First-principles data

| compound | space group | theory | result |
|---|---|---|---|
| orthorhombic ordered Hf2.5Ti2.5Sn3 | Amm2 | r2SCAN meta-GGA | resistivity–mean free path product along the worst axis 36.0 ×10⁻¹⁶ Ω m² |
| orthorhombic Ni2Si | - | r2SCAN meta-GGA | resistivity–mean free path product along the worst axis 12.9 ×10⁻¹⁶ Ω m² |
| Y4IrAl3 | Pmm2 | r2SCAN meta-GGA | resistivity–mean free path product along the worst axis 71.7 ×10⁻¹⁶ Ω m²; transport spin polarisation 4 % |
| tetragonal Sr2ScPt4Si3 | P-4m2 | r2SCAN meta-GGA | resistivity–mean free path product along the worst axis 43.1 ×10⁻¹⁶ Ω m² |
| monoclinic La4RuZn | C2/c | r2SCAN meta-GGA | resistivity–mean free path product along the worst axis 36.6 ×10⁻¹⁶ Ω m² |
| monoclinic HfNb | P21/m | r2SCAN meta-GGA | resistivity–mean free path product along the worst axis 10.5 ×10⁻¹⁶ Ω m² |
| monoclinic Y6SbP3S2 | C2/m | r2SCAN meta-GGA | resistivity–mean free path product along the worst axis 25.5 ×10⁻¹⁶ Ω m² |
| orthorhombic Ti6NbBi | Amm2 | r2SCAN meta-GGA | resistivity–mean free path product along the worst axis 77.5 ×10⁻¹⁶ Ω m² |
| tetragonal Sr2Pt4Ga3Sb | P-4m2 | r2SCAN meta-GGA | resistivity–mean free path product along the worst axis 49.8 ×10⁻¹⁶ Ω m² |
| orthorhombic La5Bi | Cmmm | r2SCAN meta-GGA | resistivity–mean free path product along the worst axis 22.5 ×10⁻¹⁶ Ω m²; transport spin polarisation -12 % |
| monoclinic FeSiP6 | C2/m | r2SCAN meta-GGA | resistivity–mean free path product along the worst axis 571 ×10⁻¹⁶ Ω m² |
| tetragonal Zr4Co3Al16 | P4/mmm | r2SCAN meta-GGA | resistivity–mean free path product along the worst axis 39.9 ×10⁻¹⁶ Ω m² |
| tetragonal La2Pt3AlSn4 | P-4m2 | r2SCAN meta-GGA | resistivity–mean free path product along the worst axis 33.9 ×10⁻¹⁶ Ω m² |
| tetragonal Cr2NiRu | P4/mmm | r2SCAN meta-GGA | resistivity–mean free path product along the worst axis 6.86 ×10⁻¹⁶ Ω m² |
| monoclinic K3PaPu2S6 | C2/m | r²SCAN+rVV10 | resistivity–mean free path product along the worst axis 651 ×10⁻¹⁶ Ω m²; transport spin polarisation 100 % |
| tetragonal Ba2Zn4Ga3Si | P-4m2 | r2SCAN meta-GGA | resistivity–mean free path product along the worst axis 31.4 ×10⁻¹⁶ Ω m² |